DFT-r2SCAN predicts that Au1 C2 Ge1 V4 in P-6m2 has a CIELAB lightness L* of 79, a CIELAB a* (+ red, − green) of 3, a CIELAB b* of 3 and a CIELAB chroma C* of 4.
DFT-r2SCAN gives Co1 Cr2 Ir1 in P4/mmm a CIELAB lightness L* of 82, a CIELAB a* (+ red, − green) of -2, a CIELAB b* of -3 and a CIELAB chroma C* of 4.
DFT-r2SCAN gives Cr1 V1 in Imma a CIELAB lightness L* of 79, a CIELAB a* (+ red, − green) of -1, a CIELAB b* of -4 and a CIELAB chroma C* of 4.
r²SCAN+U gives Ag3 Mn4 O12 Sr1 in Im-3 a CIELAB lightness L* of 59, a CIELAB a* (+ red, − green) of -6, a CIELAB b* of 0.00 and a CIELAB chroma C* of 6.
DFT-r2SCAN gives SrYZn2 in P4/mmm a CIELAB lightness L* of 78, a CIELAB a* (+ red, − green) of -1, a CIELAB b* of 0.00 and a CIELAB chroma C* of 1.
r²SCAN+rVV10 gives Ni1 S1 Te1 in P3m1 a CIELAB lightness L* of 86, a CIELAB a* (+ red, − green) of -3, a CIELAB b* of 6 and a CIELAB chroma C* of 7.
DFT-r2SCAN predicts that Ba1 Pd3 Sn2 in P6mm has a CIELAB lightness L* of 74, a CIELAB a* (+ red, − green) of 0.00, a CIELAB b* of 1 and a CIELAB chroma C* of 1.
DFT-r2SCAN predicts that Mg1 N6 Ti5 in C2/m has a CIELAB lightness L* of 66, a CIELAB a* (+ red, − green) of 29, a CIELAB b* of 34 and a CIELAB chroma C* of 44.
DFT-r2SCAN gives Cu4 La1 Mg1 Sc2 in R-3m a CIELAB lightness L* of 79, a CIELAB a* (+ red, − green) of -2, a CIELAB b* of 9 and a CIELAB chroma C* of 9.
DFT-r2SCAN gives ScCu2Ga2 in P4/nmm a CIELAB lightness L* of 74, a CIELAB a* (+ red, − green) of 6, a CIELAB b* of 1 and a CIELAB chroma C* of 6.
DFT-r2SCAN predicts that Nb7 O9 Sr1 in P4/mmm has a CIELAB lightness L* of 73, a CIELAB a* (+ red, − green) of -2, a CIELAB b* of 5 and a CIELAB chroma C* of 5.
DFT-r2SCAN gives Co1 Fe1 Ni1 Pt1 in Pmmm a CIELAB lightness L* of 84, a CIELAB a* (+ red, − green) of 1, a CIELAB b* of -1 and a CIELAB chroma C* of 1.
DFT-r2SCAN gives In1 Pd1 Ru1 Sc1 in F-43m a CIELAB lightness L* of 74, a CIELAB a* (+ red, − green) of -3, a CIELAB b* of 1 and a CIELAB chroma C* of 3.
DFT-r2SCAN gives Sc2AsSe in P4/mmm a CIELAB lightness L* of 61, a CIELAB a* (+ red, − green) of -1, a CIELAB b* of -2 and a CIELAB chroma C* of 3.
DFT-r2SCAN predicts that Al2 C1 O1 Sc6 in Fm-3m has a CIELAB lightness L* of 78, a CIELAB a* (+ red, − green) of -2, a CIELAB b* of 1 and a CIELAB chroma C* of 2.
DFT-r2SCAN predicts that C2 V3 in Cmcm has a CIELAB lightness L* of 80, a CIELAB a* (+ red, − green) of -1, a CIELAB b* of 4 and a CIELAB chroma C* of 4.